Calculated properties

With GGA-PBEsol, we obtain for monoclinic Ag<sub>3</sub>LaGa<sub>2</sub>O<sub>6</sub> (C2/m, monoclinic) (+2% uniaxial deformation along [100], cell otherwise fixed) a strain energy of 2.972 meV atom⁻¹ and a σ<sub>uniaxial</sub> (tensile > 0) of 3.387 GPa.

With GGA-PBEsol, we obtain for BaSrO4 (Cmmm) (+0.5% biaxial strain in the (100) plane) a strain energy of 0.230 meV atom⁻¹ and a mean in-plane stress (negative in compression) of 0.821 GPa.

Calculations on monoclinic HfNbCoGe<sub>2</sub> (C2/m, monoclinic) ((001) in-plane biaxial strain of -1%) with MACE-MPA-0 (machine-learned potential) yield a strain energy of 2.650 meV atom⁻¹ and a mean in-plane stress (negative in compression) of -2.683 GPa.

Calculations on rhombohedral CdGaSbSe (R3m, rhombohedral) ((0001) in-plane biaxial strain of -1%) with r²SCAN yield a strain energy of 2.148 meV atom⁻¹ and a mean in-plane stress (negative in compression) of -1.097 GPa.

With GGA-PBEsol, we obtain for tetragonal LaBiS (P4/nmm, tetragonal) ((001) in-plane biaxial strain of -2.4%) a strain energy of 20.96 meV atom⁻¹ and a mean in-plane stress (negative in compression) of -5.319 GPa.

With MACE-MPA-0 (machine-learned potential), we obtain for rhombohedral CsBrF<sub>2</sub> (R-3m, rhombohedral) ((0001) in-plane biaxial strain of -0.75%) a strain energy of 0.128 meV atom⁻¹ and a mean in-plane stress (negative in compression) of -0.111 GPa.

Calculations on Sr2TaO4 (I4/mmm) (+1.5% uniaxial strain along [100]) with PET-MAD-S 1.6 (machine-learned potential) yield a strain energy of 2.286 meV atom⁻¹ and a σ<sub>uniaxial</sub> (tensile > 0) of 3.343 GPa.

With CHGNet 0.3.0 (machine-learned potential), we obtain for cubic perovskite SrFeO3 (Pm-3m) (+2% biaxial strain in the (111) plane, other dimensions held) a strain energy of 7.607 meV atom⁻¹ and a mean in-plane stress (negative in compression) of 4.687 GPa.

With MEAM (force field), we obtain for orthorhombic MoPt (Pmma, orthorhombic) ((010) in-plane biaxial strain of -0.8%) a strain energy of 3.253 meV atom⁻¹ and a mean in-plane stress (negative in compression) of -4.543 GPa.

Calculations on cubic W (wolfram) (Pm-3n, cubic) ((001) in-plane biaxial strain of -1.5%) with GFN1-xTB (tight binding) yield a strain energy of 18.67 meV atom⁻¹ and a mean in-plane stress (negative in compression) of -11.91 GPa.

Calculations on rhombohedral ordered Cd<sub>0.5</sub>Zn<sub>0.5</sub>S (R3m, rhombohedral) (under +1.5% shear between [0001] and [11-20]) with Stillinger-Weber (force field) yield a strain energy of 0.487 meV atom⁻¹ and a shearing stress (τ) of 0.459 GPa.

With PET-MAD-S 1.6+D3(BJ) (machine-learned potential), we obtain for rhombohedral Bi<sub>3</sub>InS<sub>6</sub> (R3m, rhombohedral) ((0001) in-plane biaxial strain of +3%) a strain energy of 13.91 meV atom⁻¹ and a mean in-plane stress (negative in compression) of 2.949 GPa.

With PET-OMat-S (machine-learned potential), we obtain for monoclinic TiWNiAl<sub>5</sub> (P2, monoclinic) (under uniaxial strain of +1.5% in the [010] direction) a strain energy of 2.633 meV atom⁻¹ and a σ<sub>uniaxial</sub> (tensile > 0) of 3.651 GPa.

Calculations on Ca2SnO4 (Pbam) (+1.5% biaxial strain in the (001) plane) with r²SCAN yield a strain energy of 4.488 meV atom⁻¹ and a mean in-plane stress (negative in compression) of 3.866 GPa.

Calculations on trigonal In<sub>2</sub>NP (P3m1, trigonal) (under biaxial strain of +1.5% in the (0001) plane, other dimensions fixed) with LAK yield a strain energy of 4.856 meV atom⁻¹ and a mean in-plane stress (negative in compression) of 2.666 GPa.

With r2SCAN+D3(BJ), we obtain for rock-salt indium monoarsenide (Fm-3m, cubic) (under uniaxial strain of -3% in the [110] direction) (remark: doubtful) a strain energy of 6.382 meV atom⁻¹.

With PET-MAD-S 1.6 (machine-learned potential), we obtain for Nb4AsP3 (Pmm2) (-3% biaxial strain in the (001) plane) a strain energy of 29.79 meV atom⁻¹ and a mean in-plane stress (negative in compression) of -10.22 GPa.

With r²SCAN, we obtain for LaYO4 (P1) (+1.5% biaxial strain in the (010) plane) a strain energy of 3.649 meV atom⁻¹ and a mean in-plane stress (negative in compression) of 2.701 GPa.

Calculations on β-Si3N4 (P63/m) (-2.25% uniaxial strain along [11-20]) with LDA yield a strain energy of 5.067 meV atom⁻¹ and a σ<sub>uniaxial</sub> (tensile > 0) of -6.910 GPa.

Calculations on hexagonal GaBr<sub>2</sub>I (P6<sub>3</sub>/mmc, hexagonal) (under biaxial strain of -1.5% in the (11-20) plane, other dimensions fixed) with WC yield a strain energy of 2.838 meV atom⁻¹ and a mean in-plane stress (negative in compression) of -0.770 GPa.

With PET-OMat-S (machine-learned potential), we obtain for L12 TiPt3 (Pm-3m) (-2% uniaxial strain along [111]) a strain energy of 6.612 meV atom⁻¹ and a σ<sub>uniaxial</sub> (tensile > 0) of -6.995 GPa.

Calculations on tetragonal B<sub>3</sub>N<sub>2</sub>P (I-4m2, tetragonal) (under biaxial strain of +1.5% in the (110) plane, other dimensions fixed) with GAM yield a strain energy of 6.571 meV atom⁻¹ and a mean in-plane stress (negative in compression) of 9.495 GPa.

With PET-MAD-S 1.6+D3(BJ) (machine-learned potential), we obtain for BaAl2O4 (P6322) (+1.5% uniaxial strain along [1-100]) a strain energy of 1.140 meV atom⁻¹ and a σ<sub>uniaxial</sub> (tensile > 0) of 1.649 GPa.

With r²SCAN, we obtain for PbSnSe2 (P4/mmm) (-0.8% biaxial strain in the (001) plane) a strain energy of 1.617 meV atom⁻¹ and a mean in-plane stress (negative in compression) of -1.172 GPa.

With MACE-MPA-0 (machine-learned potential), we obtain for hexagonal CsAcSe<sub>2</sub> (P6<sub>3</sub>/mmc, hexagonal) ((11-20) in-plane biaxial strain of +1.6%) a strain energy of 3.272 meV atom⁻¹ and a mean in-plane stress (negative in compression) of 0.819 GPa.

With PET-OMat-S (machine-learned potential), we obtain for β-NaS (P63/mmc) (+1% biaxial strain in the (0001) plane) a strain energy of 0.986 meV atom⁻¹ and a mean in-plane stress (negative in compression) of 0.684 GPa.

Calculations on cubic HgTe (mercury(II) telluride) (F-43m, cubic) (under biaxial strain of -4.5% in the (001) plane, other dimensions fixed) with r2SCAN+SOC yield a strain energy of 43.59 meV atom⁻¹ and a mean in-plane stress (negative in compression) of -4.866 GPa.

Calculations on tetragonal KNbO<sub>3</sub> (potassium metaniobate) (P4mm, tetragonal) (under uniaxial strain of -1% in the [001] direction) with GGA-PBEsol yield a strain energy of 0.561 meV atom⁻¹ and a σ<sub>uniaxial</sub> (tensile > 0) of -1.438 GPa.

With OFR2, we obtain for trigonal Hg<sub>5</sub>ZnSe<sub>5</sub>Te (P3, trigonal) (under biaxial strain of +3% in the (0001) plane, other dimensions fixed) a strain energy of 16.49 meV atom⁻¹ and a mean in-plane stress (negative in compression) of 2.987 GPa.

With r²SCAN, we obtain for monoclinic Ag<sub>2</sub>Al<sub>2</sub>S<sub>3</sub>Te (C2, monoclinic) (under uniaxial strain of +1.6% in the [001] direction) a strain energy of 0.712 meV atom⁻¹ and a σ<sub>uniaxial</sub> (tensile > 0) of 0.629 GPa.

With r²SCAN, we obtain for rhombohedral ScAuO<sub>2</sub> (R-3m, rhombohedral) ((0001) in-plane biaxial strain of +2%) a strain energy of 6.827 meV atom⁻¹ and a mean in-plane stress (negative in compression) of 4.117 GPa.

Calculations on tetragonal AgGaO<sub>2</sub> (silver gallate) (I-42d, tetragonal) (under uniaxial strain of +1.2% in the [110] direction) with SevenNet-0 (machine-learned potential) yield a strain energy of 0.430 meV atom⁻¹ and a σ<sub>uniaxial</sub> (tensile > 0) of 0.814 GPa.